Task: estimate the PBEsol result for CsTlPdSe₂ in Imm2, No. 44.
Answer: volume of the conventional unit cell (10 atoms) 290.9 Å³

Q: What does r2SCAN+U give for GaCrRuO₆ in P4₂nm, No. 102?
A: The conventional cell volume is 180.2 Å³ and the number of formula units Z is 2.

Task: estimate the HSE06 result for ZnCdSe₂ in P4̄m2, No. 115.
Answer: unit cell volume 207.6 Å³ and number of formula units Z 2

Task: estimate the SevenNet-l3i5 (machine-learned potential) result for HfZrCo₂Cu₂Zn₂ in P4̄m2, No. 115.
Answer: cell volume V 114.8 Å³ and number of formula units Z 1